Simulation summary

1. rhombohedral CsLaS2 (R-3m): r2SCAN and r2SCAN+rVV10 electronic permittivity 4.44, ionic permittivity 7.46, refractive index 2.11, birefringence 0.166, reflectance below the gap 0.127, electronic polarisability 16.5 Å³ per formula unit
2. tetragonal Ag2GaAlS4 (I-4): DFT-HSE06 electronic permittivity 5.35, refractive index 2.31, birefringence 0.062, reflectance below the gap 0.157, electronic polarisability 24.1 Å³ per formula unit